Computed values

1. AgInI₂ (I4/mcm, #140): G0W0 with spin-orbit coupling calculated E_g 1.64 eV
2. Sc₂MgRh₄Ga (R3̄m, #166): r2SCAN calculated E_g 0.00 eV
3. SrLuCuS₃ (Cmcm, #63): HSE06 calculated E_g 2.32 eV
4. MgBi₄O₈ (P1̄, #2): r2SCANh calculated E_g 1.87 eV
5. Cs₂TiMo₃O₁₂ (C2, #5): DD-r2SCANH with spin-orbit coupling calculated E_g 6.48 eV
6. ScNb₂Si (P4/mmm, #123), at the lattice parameters of ScNb₂Al: HISS calculated E_g 0.00 eV
7. SrLaCuSe₃ (P2₁/m, #11): HSE06 calculated E_g 1.46 eV
8. TiOS (P2₁3, #198): r2SCAN calculated E_g 1.63 eV
9. Tl₂MgMnF₆ (Fm3̄m, #225): r2SCAN+U calculated E_g 3.82 eV
10. La₂PdO₂ (101) surface (I4/mmm, #139), 11.3 Å thin film: LDA calculated E_g 0.00 eV
11. TiIrRhCu (F-43m): HSE12s calculated E_g 0.00 eV
12. Hf₂IrCo₂ (100) surface (P4/mbm, #127), 9.9 Å thin film: PBEsol+SOC calculated E_g 0.00 eV